r²SCAN+rVV10 run on intermetallic Sr3Pd4Pt2Zn6 (space group I4/mmm) finished: calculated density = 8.42 g/cm3, E_hull (compound itself excluded from the hull) = 40 meV/atom, E_coh per atom = 3.68 eV/atom, electronic DOS g(EF) = 0.29 per eV per atom
r²SCAN+rVV10 run on Mg2SiS4 (space group I-4) finished: calculated density = 2.22 g/cm3, E_hull (compound itself excluded from the hull) = 105 meV/atom, E_coh per atom = 4.20 eV/atom
r²SCAN+D4 run on IrTeI (space group P3m1) finished: calculated density = 8.77 g/cm3, E_hull (compound itself excluded from the hull) = 57 meV/atom
r²SCAN+rVV10 run on Li2MoS4 (space group I-42m) finished: calculated density = 2.37 g/cm3, E_hull (compound itself excluded from the hull) = 161 meV/atom, E_coh per atom = 3.99 eV/atom
r²SCAN+rVV10 run on SrCuAs (space group P63/mmc) finished: calculated density = 5.69 g/cm3, E_hull (compound itself excluded from the hull) = -84 meV/atom, E_coh per atom = 3.99 eV/atom
PBE run on intermetallic Ti2TcPd (space group Fm-3m) finished: calculated density = 8.14 g/cm3, E_hull (compound itself excluded from the hull) = -23 meV/atom, E_coh per atom = 5.83 eV/atom, electronic DOS g(EF) = 0.95 per eV per atom
r2SCAN run on LaSbSiO6 (space group P312) finished: calculated density = 5.61 g/cm3, E_hull (compound itself excluded from the hull) = 35 meV/atom, E_coh per atom = 5.82 eV/atom
PBE run on KIF4 (space group Pm-3m) finished: calculated density = 2.47 g/cm3, E_hull (compound itself excluded from the hull) = 24 meV/atom, E_coh per atom = 3.06 eV/atom
r2SCAN run on strontium manganese iridium oxide SrMnIrO6 (space group Pna2_1) finished: calculated density = 6.73 g/cm3, E_hull (compound itself excluded from the hull) = 56 meV/atom, E_coh per atom = 4.99 eV/atom
r2SCAN run on iron fluoride FeF3 (space group P6_322) finished: calculated density = 4.00 g/cm3, E_hull (compound itself excluded from the hull) = 19 meV/atom, E_coh per atom = 4.43 eV/atom [expt.: FeF3 (R-3c): cohesive energy 4.25 eV per atom (heats of formation); FeF3 (hexagonal): density 3.52 g/cm³]
r2SCAN run on calcium iridium boride CaIr4B4 (space group P4_2/n) finished: calculated density = 12.37 g/cm3, E_hull (compound itself excluded from the hull) = -4 meV/atom, E_coh per atom = 6.70 eV/atom, electronic DOS g(EF) = 0.50 per eV per atom
r2SCAN run on titanium tantalum aluminum carbide Ti2Ta2AlC3 (space group P6_3/mmc) finished: calculated density = 8.66 g/cm3, E_coh per atom = 7.26 eV/atom, electronic DOS g(EF) = 0.53 per eV per atom
r²SCAN+U run on tapiolite Ta2FeO6 finished: calculated density = 8.15 g/cm3, E_hull (compound itself excluded from the hull) = -59 meV/atom [expt.: density 7.9 g/cm³ (tapiolite)]
r2SCAN run on potassium magnesium arsenide KMgAs (space group P4/nmm) finished: calculated density = 2.86 g/cm3, E_hull (compound itself excluded from the hull) = -123 meV/atom, E_coh per atom = 2.66 eV/atom
r²SCAN+rVV10 run on uranium plutonium bromide UPuBr6 (space group P-6) finished: calculated density = 6.71 g/cm3, E_hull (compound itself excluded from the hull) = -4 meV/atom, E_coh per atom = 4.18 eV/atom, electronic DOS g(EF) = 0.91 per eV per atom
r²SCAN+U run on Ba11Co4O20 (space group P422) finished: calculated density = 5.47 g/cm3, E_hull (compound itself excluded from the hull) = 82 meV/atom, electronic DOS g(EF) = 0.36 per eV per atom